DFT results

compound  space group  functional  result
demicheleite-(Br) (bismuth thiobromide)  No. 62  HSE  cell volume V 353.6 Å³; number of formula units Z 4
rhombohedral CoMoN3  No. 148  r2SCAN+rVV10  cell volume (hexagonal axes) 288.9 Å³; number of formula units Z 6